Formula & Space group & Method & Result \\
\hline
AlTiTaO$_6$ & P321 & DFT-r2SCAN & volume of the unit cell 272.2 Å³; number of formula units Z 3 \\
LiYI$_4$ & P$\bar{1}$ & r2SCAN+D3(BJ) & cell volume (24 atoms) 889.4 Å³ \\
NaK₂RbI₄ & No. 10 & DFT-PBEsol & unit-cell volume 335.6 Å³; number of atoms in the cell 8 \\
WAl & P4/nmm & DFT-PBEsol & unit cell volume (Z = 2) 60.88 Å³ \\
CdZnCl$_4$ & C2/m & PBE+D3(BJ) & cell volume V 277.2 Å³; number of formula units Z 2; volume per atom 23.10 Å³ \\
VNi7 & Amm2 & HSE03 & cell volume 170.1 Å³; number of formula units Z 2 \\
CuAl$_3$P$_2$Se$_2$ & P$\bar{4}$m2 & DFT-r2SCAN & conventional cell volume 168.5 Å³; number of atoms in the cell 8 \\
Zn2TeSe & Cm & Stillinger-Weber (force field) & conventional cell volume 530.6 Å³; number of formula units Z 4 \\
TiPd3Zn2 & P4/mmm & MACE-MPA-0 (machine-learned potential) & volume of the unit cell (6 atoms) 90.08 Å³; volume per atom 15.01 Å³ \\
Al5S6 & C2/m & DFT-PBEsol & unit-cell volume 375.7 Å³; number of formula units Z 2 \\
ZnBeSe$_2$ & Cm & DFT-r2SCAN & unit cell volume 317.1 Å³; number of formula units Z 4 \\
AlI$_3$O$_9$ & P6$_3$ & PET-OMat-S (machine-learned potential) & volume of the unit cell 383.6 Å³; number of atoms in the cell 26 \\
RbTlCaF$_4$ & I4mm & DFT-r2SCAN & unit cell volume 271.2 Å³; number of formula units Z 2 \\
LaErNi$_4$Ga$_2$ & P$\bar{6}$m2 & DFT-PBEsol & volume of the unit cell (8 atoms) 134.2 Å³ \\
CuHg$_2$AlTeS$_3$ & P1 & DFT-r2SCAN & unit cell volume 191.7 Å³; number of atoms in the cell 8 \\
WMoO$_6$ & P2$_1$ & DFT-PBE & unit-cell volume 230.3 Å³; number of formula units Z 2 \\